DFT results

When molybdenum trifluoride [Pm-3m] is calculated with r2SCAN+U, the spacing between the uppermost valence band and the next one of like spin is 0.00 eV.
We ran r²SCAN on spinel Yb2MgS4 and found that its spacing between the uppermost valence band and the next one of like spin is 0.05 eV.
When LiAgNiF4 [Imma] is calculated with r2SCAN+U, the spacing between the uppermost valence band and the next one of like spin is 0.00 eV.
When C18H12CoN2S2 [P21/c] is calculated with r2SCAN+rVV10, the spacing between the uppermost valence band and the next one of like spin is 0.00 eV.
When Na3MoBr7 [Cm] is calculated with r2SCAN+U+rVV10, the spacing between the uppermost valence band and the next one of like spin is 0.01 eV.
We ran r2SCAN+rVV10 on Cs3Gd2Cl9 [P-3m1] and found that its spacing between the uppermost valence band and the next one of like spin is 0.00 eV.
When AgClF2 [P-1] is calculated with r2SCAN+rVV10, the spacing between the uppermost valence band and the next one of like spin is 0.02 eV.
When manganese gallate [I-4] is calculated with r2SCAN+U, the spacing between the uppermost valence band and the next one of like spin is 0.58 eV.